LaBi2O4I (space group P4/mmm) by r2SCAN+D4 => unit-cell volume 155.3 Å³, number of atoms in the cell 8, volume per atom 19.41 Å³